K2Cu2Sn3Se8 [No. 12], temperature: 300 by Boltzmann equation in PET-MAD, on a structure that the potential relaxed and DFT didn't → mean lattice thermal conductivity at 300 K by the Boltzmann equation in a learned potential 1.67 W/(m K), lattice thermal conductivity in its best direction at 300 K by the Boltzmann equation in a learned potential 2.29 W/(m K), lattice thermal conductivity in its worst direction at 300 K by the Boltzmann equation in a learned potential 0.58 W/(m K), ratio of the best direction's lattice thermal conductivity to the worst's at 300 K by the Boltzmann equation in a learned potential 3.95, mean lattice thermal conductivity with one isotope of each element at 300 K by the Boltzmann equation in a learned potential 1.68 W/(m K), mean width of the phonons, as a share of their frequency, at 300 K by the Boltzmann equation in a learned potential 2.7 %